r2SCAN meta-GGA gives the thulium cobalt germanide TmCoGe in #62 a dNN(Co–Ge) of 2.43 Å and a dNN(Tm–Co) of 2.81 Å.
r²SCAN+rVV10 predicts that Ce2Cs2Se3S in #156 has a dNN(Ce–S) of 2.90 Å, a dNN(Ce–Se) of 2.99 Å, a dNN(Cs–S) of 3.54 Å and a dNN(Cs–Se) of 3.59 Å.
r²SCAN+U+rVV10 predicts that NH4FePO4·H2O in #7 has a dNN(H–O) of 0.98 Å, a dNN(N–H) of 1.02 Å, a dNN(P–O) of 1.52 Å and a dNN(Fe–O) of 2.03 Å.
r²SCAN+U predicts that CaFe2P4O14 in #2 has a dNN(P–O) of 1.50 Å, a dNN(Fe–O) of 1.94 Å and a dNN(Ca–O) of 2.39 Å.